Computed values

## intermetallic WPt$_{2}$Cu (space group P4/mmm)
DFT-HSE06 results
density of states N(E) averaged over approximately E$_{F}$ ± 0.2 eV: 0.300 states/eV per atom
average Fermi velocity: 8.184 10⁵ m/s

## zirconium tantalum niobium nitride Zr$_{2}$Ta$_{3}$NbN$_{2}$ (space group P4mm), +0.8% (001) biaxial strain
DFT-PBEsol results
density of states N(E) averaged over approximately E$_{F}$ ± 0.2 eV: 0.612 states/eV per atom
elastic strain energy: 1.929 meV atom⁻¹
average in-plane stress (σ$_{xx}$ + σ$_{yy}$)/2 (tensile > 0): 2.581 GPa

## gold silver bromide AuAgBr$_{5}$ (space group C2/m)
EV93 results
density of states N(E) averaged over approximately E$_{F}$ ± 0.2 eV: 0.311 states/eV per atom

## Sc2Rh4TlAl (space group P4/mmm)
DFT-PBEsol results
density of states N(E) averaged over approximately E$_{F}$ ± 0.2 eV: 0.218 states/eV per atom
Hill shear modulus: 78.80 GPa
E$_{VRH}$: 205.2 GPa
single-crystal elastic constant C11: 278.1 GPa
single-crystal elastic constant C12: 101.3 GPa
single-crystal elastic constant C13: 139.3 GPa

## intermetallic Ti$_{4}$CuAg (space group P4/mmm), at the lattice parameters of Ti$_{4}$AuAg
AM05 results
density of states N(E) averaged over approximately E$_{F}$ ± 0.2 eV: 0.688 states/eV per atom

## intermetallic Zr$_{5}$Cd (space group P4/mmm)
DFT-HSE06 results
density of states N(E) averaged over approximately E$_{F}$ ± 0.2 eV: 0.927 states/eV per atom

## intermetallic Li$_{2}$ZnSn (space group F-43m)
DFT-PBEsol results
density of states N(E) averaged over approximately E$_{F}$ ± 0.2 eV: 0.094 states/eV per atom
Hill shear modulus: 28.50 GPa
E$_{VRH}$: 71.31 GPa
single-crystal elastic constant C11: 65.00 GPa
single-crystal elastic constant C12: 39.08 GPa
single-crystal elastic constant C44: 47.95 GPa

## intermetallic SrAu$_{2}$Sn$_{2}$ (space group P4/nmm)
N12 results
remark: doubtful
density of states N(E) averaged over approximately E$_{F}$ ± 0.2 eV: 0.434 states/eV per atom